r²SCAN predicts that fcc copper (at 300 K) has a median free path (heat carriers) of 10 nm, a median speed (heat carriers) of 2.4 km/s and a median lifetime (heat carriers) of 3.4 ps. r²SCAN predicts that CoNi$_3$Ge$_2$ (space group P$\bar{1}$, no. 2) has a states at the Fermi level of 0.37 per eV per atom. r²SCAN predicts that La$_2$MgCu$_3$Zn$_4$ (space group P$\bar{4}$m2, no. 115) has a shear modulus of 15.2 GPa, a Young's modulus of 42.5 GPa, a Poisson ratio of 0.40, a density of 6.53 g/cm³, a hydrostatic bulk modulus of 70.8 GPa and a universal anisotropy index of 3.8. GGA-PBEsol predicts that rock-salt YN (space group Fm-3m) (+3% uniaxial strain along [001], other dimensions held) has a lowest optical phonon at the zone centre (negative if imaginary) of -83.43 cm⁻¹. r2SCAN+rVV10 predicts that Tl$_3$Pr$_3$HfS$_8$ (space group R$\bar{3}$m, no. 166) (remark: 4f levels left out) has an energy above hull of 54 meV/atom, a density of 5.69 g/cm³ and a formation energy with spin-orbit coupling of -1.640 eV/atom. r2SCANh gives ordered Ca$_2$SiSe$_{3.5}$S$_{0.5}$ (space group Pm, no. 6) a calculated band gap of 3.45 eV. r2SCAN+rVV10 gives NiBSe$_3$ (space group C2/m, no. 12) an elastic constant (C44) of 4.6 GPa, an elastic constant (C55) of 7.9 GPa, an elastic constant (C66) of 67.3 GPa, an elastic constant (C15) of 1.1 GPa, an elastic constant (C25) of -1.3 GPa and an elastic constant (C35) of 0.7 GPa. r²SCAN gives AgBiPtS3 (space group P212121) an electron effective mass of 0.78 m_e. r²SCAN gives Li$_3$TmBi$_2$Se$_6$ (space group C2/m, no. 12) an electron effective mass of 0.43 m_e. r2SCAN+rVV10 predicts that the MgF$_2$(110) (P4$_2$/mnm)/Nb$_2$O$_5$(100) (C2/c) interface has a work of separation of 0.797 J/m², a shortest distance across of 2.09 Å and an interface dipole of 0.453 eV. HSE gives HfSeS (space group C2/m, no. 12) a calculated band gap of 1.21 eV. r2SCAN+rVV10 gives recoil-free γ-ray resonance absorption by antimony-121 in MgSb$_6$S$_8$I$_4$ (space group P$\bar{1}$, no. 2) a mean isomer shift against InSb of -5.84 mm/s.